| Crystal | Space group | Functional | Fermi-level density of states [per eV per atom] |
|---|---|---|---|
| In8Pd6Mg | R-3, No. 148 | r2SCAN | 0.27 |
| ScPtGa4 | Cmcm | r2SCAN | 0.26 |
| Ti2MnNiPd2Al2 | P-4m2 | r2SCAN | 0.46 |
| Ba2Zn4AlSi3 | P-4m2 | r2SCAN | 0.23 |
| CuTa5 | C2/m, No. 12 | r2SCAN | 0.79 |
| CaPdIn | P-62m | r2SCAN | 0.59 |
| Zr2Sb | Pnma, No. 62 | r2SCAN | 0.73 |
| ScHfAl2 | Cmmm | r2SCAN | 0.60 |
| PdSrGeN | P4/nmm, No. 129 | r2SCAN | 0.24 |
| Y6Ir5 | Immm | r2SCAN | 0.42 |
| CrW3P8 | Cm, No. 8 | r2SCAN | 0.18 |
| Na2MgIrO4 | P2/m | r2SCAN | 0.29 |